Calculations on Hf₃C₂O [C2/m] with r2SCAN+rVV10, for the best-conducting or the mean polarisation (remark: above a zero of ε1 at 2.56 eV that is too damped to count) yield a lowest plasmon energy (best-conducting or mean polarization) of 19.80 eV. With r2SCAN, for the best-conducting or the mean polarisation, we obtain for Ca4Pd [I4/mmm] (remark: above a zero of ε1 at 4.25 eV that is too damped to count) a lowest plasmon energy (best-conducting or mean polarization) of 7.30 eV. Calculations on LiSb₄Te₇ [P3̄m1] (wavelength: 750, thickness: 10) with r2SCAN+rVV10, for the best-conducting or the mean polarisation (remark: above a zero of ε1 at 0.18 eV that is too damped to count) yield a lowest plasmon energy (best-conducting or mean polarization) of 16.35 eV. Calculations on In₈GeO₈ [Fm3̄m] (wavelength: 633, thickness: 10) with PBEsol, for the best-conducting or the mean polarisation (remark: above a zero of ε1 at 0.64 eV that is too damped to count) yield a lowest plasmon energy (best-conducting or mean polarization) of 11.80 eV.